Simulation summary

crystal  symmetry  method  result
NiSi₂P₃  Cc, No. 9  BEEF-vdW  density of states within about 0.4 eV of the Fermi level 0.395 states/eV per atom; energy relative to the Imm2 order 23.50 meV/atom
Ba₂AuSn  P4/mmm, No. 123  r2SCAN meta-GGA  permittivity at 633 nm (ε1) -2.1; permittivity at 633 nm (ε2) 18